r2SCAN predicts that indium fluoride in R-3c has a volume of the conventional unit cell (hexagonal axes, 24 atoms) of 354.5 Å³.